Simulation summary

According to DFT-r2SCAN, ZnHfN2 (P2/m) has a unit cell volume (Z = 2) of 97.12 Å³.
According to DFT-r2SCAN, Al3PAs2 (Immm) has a unit cell volume of 209.5 Å³ and a number of formula units Z of 2.
At the r2SCAN+rVV10 level, tetragonal Ag2BeSiSe4 (I-4) shows a unit cell volume of 352.0 Å³ and a number of formula units Z of 2.
According to r2SCAN+U, orthorhombic MnVF6 (Imma) has a cell volume V (32 atoms) of 573.1 Å³.
According to DFT-r2SCAN, orthorhombic HfSnZr2O6Te2 (Fmm2) has a volume of the unit cell of 931.9 Å³ and a number of formula units Z of 4.
At the DFT-r2SCAN level, rhombohedral ScTaP2 (R3m) shows a unit cell volume (hexagonal axes, 12 atoms) of 205.4 Å³.
According to SCAN, tetragonal scheelite BiVO4 (I4_1/a) has a volume of the conventional unit cell (Z = 4) of 303.8 Å³.
At the DFT-r2SCAN level, hexagonal Sr2AgPdAu8 (P-6m2) shows a unit cell volume of 252.0 Å³, a number of atoms in the cell of 12 and a volume per atom of 21.00 Å³.
According to DFT-HSE06, monoclinic MgPb4Se5 (C2/m) has a volume of the conventional unit cell (Z = 2) of 553.6 Å³ and a volume per atom of 27.68 Å³.
According to PET-OMat-S (machine-learned potential), tetragonal PrMn2Ge2 (I4/mmm) has a unit cell volume of 178.6 Å³, a number of atoms in the cell of 10 and a volume per atom of 17.86 Å³.
According to DFT-HSE06, stannite Cu2HgGeS4 has a volume of the conventional unit cell (16 atoms) of 322.9 Å³.
According to MACE-MPA-0 (machine-learned potential), tetragonal Nb4CO2N (P4/mmm) (remark: doubtful: it relaxed to a cell whose proportions differ from the given one's by over 8%) has a unit cell volume of 178.6 Å³ and a number of atoms in the cell of 16.